DFT results

When InRh2La6 [C2/m, No. 12] is calculated with r2SCAN, the energy above the convex hull is 60 meV/atom, the atomisation energy per atom is 4.62 eV/atom, the DOS at the Fermi level is 0.79 per eV per atom, the unrenormalized Sommerfeld coefficient γ0 is 16.65 mJ/(mol K²) and the density ρ is 7.17 g/cm³.
We ran r2SCAN on Ga2ZnAuCa [Imm2, No. 44] and found that its energy above the convex hull is 4 meV/atom, its atomisation energy per atom is 3.06 eV/atom, its DOS at the Fermi level is 0.36 per eV per atom, its unrenormalized Sommerfeld coefficient γ0 is 4.25 mJ/(mol K²), its density ρ is 7.50 g/cm³ and its formation energy with SOC is -0.540 eV/atom.